DFT results

Ca<sub>4</sub>AlSn<sub>3</sub> in No. 25 was studied in r2SCAN, where its electrons per atom (filled shells, Al 3p) equals 2.9, its band centre from the Fermi level (filled shells, Al 3p) equals -1.70 eV, its electrons per atom (filled shells, Sn 5s) equals 1.6, its band centre from the Fermi level (filled shells, Sn 5s) equals -7.48 eV, its electrons per atom (filled shells, Sn 5p) equals 3.6 and its band centre from the Fermi level (filled shells, Sn 5p) equals -2.23 eV.